At the DFT-r2SCAN level, CuAlF5 [P2/m] shows a volume of the unit cell (7 atoms) of 81.48 Å³ and a volume per atom of 11.64 Å³.

According to r²SCAN+rVV10, orthorhombic Ti2O3F2 [Pbam] has a cell volume (14 atoms) of 162.1 Å³.

At the DFT-HSE06 level, tetragonal Nb2V2Si4As3P [I4mm] shows a unit cell volume (24 atoms) of 352.9 Å³.

According to DFT-r2SCAN, α-cristobalite SiO2 [P41212] has a unit cell volume (12 atoms) of 171.8 Å³.

According to DFT-PBEsol, LaPt2Zn3 [P6/mmm] has a unit cell volume (Z = 1) of 106.2 Å³.

At the DFT-PBEsol level, hexagonal SiC [P-6m2] shows a unit cell volume of 43.55 Å³, a number of formula units Z of 2 and a volume per atom of 10.89 Å³.

According to PET-OMat-S (machine-learned potential), trigonal CuAuBiSn2 [P3m1] has a unit cell volume of 122.6 Å³, a number of atoms in the cell of 5 and a volume per atom of 24.51 Å³.

At the DFT-PBE level, InCu7O4 [P2/m] shows a volume of the unit cell (12 atoms) of 176.9 Å³.

According to PET-MAD-S 1.6+D3(BJ) (machine-learned potential), orthorhombic KLiAu2S2 [Amm2] has a volume of the conventional unit cell of 283.9 Å³ and a number of formula units Z of 2.

At the DFT-PBEsol level, Li5NBr2 [Immm] shows a unit cell volume of 269.3 Å³ and a number of formula units Z of 2.

At the DFT-PBEsol level, orthorhombic Ag2HgSnTe4 [Amm2] shows a unit-cell volume of 527.7 Å³, a number of atoms in the cell of 16 and a volume per atom of 32.98 Å³.

At the EAM (force field) level, orthorhombic Ni3Cu [Cmmm] shows a volume of the conventional unit cell of 88.93 Å³ and a number of formula units Z of 2.

At the HISS level, AgIn2 [Fm-3m] shows a conventional cell volume (Z = 4) of 291.9 Å³ and a volume per atom of 24.32 Å³.

According to PET-OMAD-S (machine-learned potential), monoclinic Ga4As3P [Cm] has a volume of the conventional unit cell of 352.4 Å³ and a number of atoms in the cell of 16.

At the HSE03 level, MgNbCo2 [Fm-3m] (remark: doubtful) shows a conventional cell volume of 238.3 Å³ and a number of atoms in the cell of 16.

According to BEEF-vdW, cubic Mg2Cu6B [Fm-3m] has a unit cell volume of 476.4 Å³ and a number of formula units Z of 4.

According to r²SCAN+rVV10, CsCl-type YMg has a cell volume (Z = 1) of 55.04 Å³ and a volume per atom of 27.52 Å³.

According to vdW-DF3-opt2, cubic Ga8P7As [F-43m] has a volume of the conventional unit cell (64 atoms) of 1326 Å³ and a volume per atom of 20.72 Å³.

At the DFT-r2SCAN level, orthorhombic W2IrNi [Pmm2] shows a conventional cell volume of 56.36 Å³ and a number of formula units Z of 1.

According to DFT-r2SCAN, hexagonal Cu3Sn [P63/mmc] has a volume of the unit cell (Z = 2) of 112.7 Å³ and a volume per atom of 14.09 Å³.

At the PET-OMAD-S (machine-learned potential) level, orthorhombic AgNbSeS2 [Cmc21] shows a conventional cell volume of 369.4 Å³ and a number of formula units Z of 4.

According to r²SCAN+D3(BJ), SrIn2SnO6 [R-3] has a unit-cell volume (hexagonal axes, Z = 3) of 462.2 Å³.

At the DFT-r2SCAN level, SrHF [P4/nmm] shows a volume of the conventional unit cell of 98.64 Å³ and a number of atoms in the cell of 6.

According to PET-OMat-S+D3(BJ) (machine-learned potential), cubic RbBr [Pm-3m] has a volume of the unit cell of 69.42 Å³ and a number of formula units Z of 1.

At the r²SCAN+rVV10 level, monoclinic Cs2TcBr2Cl4 [C2/m] shows a unit cell volume of 544.9 Å³ and a number of atoms in the cell of 18.

According to DFT-PBEsol, GeTe [P63/mmc] has a unit cell volume of 109.6 Å³ and a number of formula units Z of 2.

At the optB88-vdW level, monoclinic Tl2Hg3S4 [C2/c] shows a volume of the unit cell (Z = 4) of 967.7 Å³.

At the DFT-r2SCAN level, orthorhombic RbY2F7 [Cmmm] shows a cell volume V of 344.6 Å³ and a number of atoms in the cell of 20.

At the DFT-r2SCAN level, Ir2MoIn [P4/mmm] shows a cell volume V (Z = 1) of 63.00 Å³ and a volume per atom of 15.75 Å³.

At the PBE+U level, cubic KMnF3 shows a unit-cell volume (Z = 1) of 78.30 Å³ and a volume per atom of 15.66 Å³.

According to DFT-PBEsol, AgAuIn2Te4 [I-4] has a volume of the conventional unit cell of 524.5 Å³ and a number of formula units Z of 2.

At the DFT-PBE level, Li2VO3 [Cc] shows a unit cell volume of 203.8 Å³, a number of atoms in the cell of 24 and a volume per atom of 8.493 Å³.